First-principles data

According to DFT (r2SCAN), monoclinic GaCu3O6 (space group P2/m, No. 10) has a magnetization M of 0.14 μB/atom.

At the DFT-PBEsol level, the (0001) surface of MgCoO3 (space group R-3) (18.0 Å film) shows a magnetization M of 0.20 μB/atom.

At the r2SCANh level, rhombohedral InCu4B6Se6 (space group R-3, No. 148) shows a magnetization M of 0.00 μB/atom.

According to DFT (r2SCAN), tetragonal Hf5Se4 (space group I4/m, No. 87) has a magnetization M of 0.00 μB/atom.

At the r2SCAN+rVV10 level, C24H26Co (space group P-1) shows a magnetization M of 0.02 μB/atom.

According to hybrid DFT (HSE06), orthorhombic CrIrSc2O8 (space group Cmmm, No. 65) has a magnetization M of 0.25 μB/atom.

At the DFT (r2SCAN) level, tetragonal GaBe2Cu2Co2Mn (space group P4/mmm, No. 123) shows a magnetization M of 0.00 μB/atom.

At the r2SCAN+U level, monoclinic Na3CoAsO7C (space group P21, No. 4) shows a magnetization M of 0.00 μB/atom.